First-principles data

We ran PBEsol on CdAuIn (F-43m, cubic) and found that its conventional cell volume (12 atoms) is 271.5 Å³. We ran HSE06 on Ta2VC3 (P-3m1, trigonal) and found that its conventional cell volume is 61.67 Å³ and its number of atoms in the cell is 6. We ran MACE-MPA-0 (machine-learned potential) on Ir4GeSi (R-3m, rhombohedral) and found that its unit cell volume (hexagonal axes) is 280.7 Å³ and its number of formula units Z is 3. We ran r2SCAN+D3(BJ) on Pt4AgPdGe2 (Cm, monoclinic) and found that its cell volume (Z = 2) is 244.9 Å³. When La2BiH3 (P-3m1) is calculated with r2SCANh, the unit cell volume (6 atoms) is 113.9 Å³. When InGa3As4 (Amm2, orthorhombic) is calculated with PET-OMAD-S (machine-learned potential), the unit cell volume is 407.3 Å³ and the number of formula units Z is 2. When InGaS2 (R3m, rhombohedral) is calculated with PBE+D3(BJ), the conventional cell volume (hexagonal axes) is 285.9 Å³ and the number of formula units Z is 3. When CaMgNb2B8 (Immm, orthorhombic) is calculated with HSE06, the unit cell volume is 237.9 Å³ and the number of formula units Z is 2.